First-principles data

compound  symmetry  functional  result
Co3MgSb3Ta2  Cc  r2SCAN  volume of the unit cell (36 atoms) 626.0 Å³
B2MnO4  I-42d  r2SCAN+U  unit-cell volume 228.8 Å³; number of atoms in the cell 28
As2BaO8Sr2  R-3m  r2SCAN  unit cell volume (hexagonal axes, 39 atoms) 562.8 Å³
L12 LaPb3  Pm-3m  PBEsol  cell volume 118.6 Å³; number of formula units Z 1
Ag3Rh3Sb2  P4mm  MACE-MPA-0 (machine-learned potential)  cell volume (8 atoms) 139.8 Å³
AlGa3GeSb2Te  Cm  r2SCAN  conventional cell volume (16 atoms) 445.4 Å³
Br2ClCs4F4I  Amm2  SevenNet-l3i5 (machine-learned potential)  cell volume 810.0 Å³; number of formula units Z 2
CdMg4O5  P2_1/m  r2SCANh  unit cell volume (20 atoms) 237.2 Å³; volume per atom 11.86 Å³
LaLuS8Ta2  Cm  r2SCAN+rVV10  unit cell volume (24 atoms) 556.1 Å³; volume per atom 23.17 Å³
S2Se2TaZr  Pm  r2SCAN+D3(BJ)  conventional cell volume (6 atoms) 133.0 Å³
AlCu2Nb  P6_3/mmc  SevenNet-0 (machine-learned potential)  volume of the conventional unit cell (Z = 2) 116.6 Å³; volume per atom 14.57 Å³
K2Pd(CN)4  P21/c  r2SCAN  volume of the unit cell (Z = 2) 446.8 Å³
SiTe  R3m  r2SCAN+rVV10  cell volume (hexagonal axes) 148.4 Å³; number of formula units Z 3
O4TiV  C222_1  PBE0  unit-cell volume (24 atoms) 267.1 Å³
PtS2Se2Zr  P-3m1  HSE06+D3(BJ)  cell volume 125.2 Å³; number of formula units Z 1; volume per atom 20.86 Å³
ErInO3  P6_3cm  HSE06  volume of the unit cell (30 atoms) 410.1 Å³
NaCl-type BaS  -  PBEsol  unit cell volume (8 atoms) 253.9 Å³; volume per atom 31.73 Å³
La8S3Sb5  R-3m  r2SCAN+D3(BJ)-ATM  unit-cell volume (hexagonal axes) 1497 Å³; number of formula units Z 3
V2WO8  Cm  PBE+U  unit cell volume (Z = 2) 293.0 Å³; volume per atom 13.32 Å³
Ca2HfTaN4  P2/m  BEEF-vdW  cell volume V 101.4 Å³; number of atoms in the cell 8; volume per atom 12.67 Å³
Gd2O5Sn  Pnma  r2SCAN  conventional cell volume (32 atoms) 470.1 Å³
Cl5KNa4  R-3m  r2SCAN  conventional cell volume (hexagonal axes) 710.7 Å³; number of formula units Z 3
MgO3Sn2  P4mm  r2SCAN+D3(BJ)  cell volume V 207.8 Å³; number of formula units Z 2
Cu2O11Ta4  C2/c  HSE06  volume of the unit cell (68 atoms) 832.3 Å³